Calculated properties

Compound, Space group, System, Method, Remark, Result, measured
Fe3Pt4Cu2, #12, -, r2SCAN meta-GGA, -, energy of formation -0.3 eV/atom, -
CuCd2InS4, #121, -, DFT (PBEsol), -, elastic constant C33 87.58 GPa; elastic constant C44 31.26 GPa; Poisson's ratio (Hill average) 0.356; longitudinal speed of sound in a polycrystal 4.462 km/s; transverse speed of sound in a polycrystal 2.108 km/s; elastic Debye temperature 249.6 K, -
Sn0.486Sr0.514Te, #225, randomly substituted solid solution, r²SCAN+rVV10, -, mean nearest neighbour distances (Sn–Te) 3.23 Å; mean nearest neighbour distances (Sr–Te) 3.30 Å, -
YPdSn, #62, "neutral vacancy on the Y sublattice (V(Y)), Y-rich growth conditions", r2SCAN meta-GGA, -, unrelaxed formation energy 3.70 eV; change of net moment 0.0 μB, -
C12H10Cd2N16, #2, -, r2SCAN meta-GGA, -, r2SCAN gap without the coupling 1.76 eV, -
NiP4O11 (nickel ultraphosphate), #14, -, r²SCAN+U, -, hole mass (at 15° from the normal to the bc plane) 17 m_e, -
Y8SiTe3Se3, R-3m, "neutral Si vacancy, Si-rich", r²SCAN+rVV10, -, defect formation energy 3.7 eV, -
MnGe(BO3)2, #148, temperature: 300, "Boltzmann equation in PET-OMat, on a structure that the potential relaxed and DFT didn't", -, "mean width of the phonons, as a share of their frequency, at 300 K by the Boltzmann equation in a learned potential 1.26 %; share of the lattice thermal conductivity that is tunnelling between modes at 300 K by the Boltzmann equation in a learned potential 2.68 %; share of the heat-carrying phonons' scattering that is by four-phonon collisions at 300 K by the Boltzmann equation in a learned potential 4.1 %; free path beyond which half of the heat is carried at 300 K by the Boltzmann equation in a learned potential 33.8 nm", -
SrCaSiO4 (calcium strontium orthosilicate), #11, "neutral vacancy on the Si sublattice (V(Si)), vs. pure elements, 28 atoms/cell", AM05, doubtful: it includes the strain energy of another functional's geometry, defect formation energy 11.0 eV, -
YRhPdSn, F-43m, -, r2SCAN meta-GGA, -, plasma frequency 5.08 eV; rms Fermi velocity 5.59 ×10⁵ m/s; resistivity times mean free path 11.1 ×10⁻¹⁶ Ω m², -
Cs4Pa3US12, #229, -, r²SCAN+rVV10, -, "electrons per atom (filled shells, U 5f) 2.8; band centre from the valence band top (filled shells, U 5f) -1.01 eV; electrons per atom (filled shells, S 3p) 4.5; band centre from the valence band top (filled shells, S 3p) -1.90 eV", -
Ba6Pt2AsI3, #12, -, r²SCAN+rVV10, -, "electrons per atom (filled shells, As 4p) 5.0; band centre from the Fermi level (filled shells, As 4p) -1.99 eV; electrons per atom (filled shells, I 5p) 5.7; band centre from the Fermi level (filled shells, I 5p) -4.98 eV", -
Rb3La3HfS8, R-3m, -, r²SCAN+rVV10 shifted to the HSE06 gap, -, refractive index at 589 nm (across c) 2.34; refractive index at 589 nm (along c) 2.15, -
Nb5Si2P, #140, -, r2SCAN meta-GGA, -, field gradient Vzz (Si) 2.11 ×10²¹ V/m²; field gradient's asymmetry (Si) 0.62; field gradient Vzz (P) 2.55 ×10²¹ V/m²; field gradient's asymmetry (P) 0.00, -
Y2Pt8B, #38, -, r2SCAN meta-GGA, -, bulk modulus 184 GPa, -
Li4RhH4, I4/m, -, r2SCAN meta-GGA, -, shear modulus 28.9 GPa; Young's modulus 70.5 GPa; Poisson ratio 0.22; density 2.81 g/cm³; hydrostatic bulk modulus 42.1 GPa; universal anisotropy index 1.8, "density = 2.707 g/cm³ (tetragonal, single crystal, single-crystal X-ray diffraction)"